DFT results

At the DFT-r2SCAN level, Al2O3 (Cmc21) shows a cell volume V (Z = 4) of 262.6 Å³ and a volume per atom of 13.13 Å³.